DFT results

r²SCAN predicts that Sn on Hf's site next to interstitial N in monoclinic HfO2 [P21/c] (remark: N_i(-3) can rearrange into a lower defect; the host may rearrange around N_i(-3); N_i can rearrange into a lower defect) has a binding energy (positive if they attract) (Sn_Hf(0) + N_i(-3) → Sn_Hf–N_i(-3)) of 0.15 eV.
PBE0 predicts that a Si-for-Zr substitution paired with a Nb-for-Zr substitution (Si_Zr–Nb_Zr) in baddeleyite (ZrO2) has a binding energy (positive if they attract) (Nb_Zr(+1) + Si_Zr(+1) → Nb_Zr–Si_Zr(+2)) of 0.15 eV, a binding energy (positive if they attract) (Nb_Zr(+1) + Si_Zr(0) → Nb_Zr–Si_Zr(+1)) of 0.32 eV, a binding energy (positive if they attract) (Nb_Zr(0) + Si_Zr(0) → Nb_Zr–Si_Zr(0)) of 0.05 eV and a binding energy (positive if they attract) (Nb_Zr(-1) + Si_Zr(0) → Nb_Zr–Si_Zr(-1)) of 0.07 eV.
r²SCAN predicts that As on N's site next to As on N's site in wurtzite GaN [P63mc] has a binding energy (positive if they attract) (As_N(+1) + As_N(+1) → As_N–As_N(+2)) of 1.14 eV, a binding energy (positive if they attract) (As_N(0) + As_N(+1) → As_N–As_N(+1)) of 0.68 eV and a binding energy (positive if they attract) (As_N(0) + As_N(0) → As_N–As_N(0)) of -0.03 eV.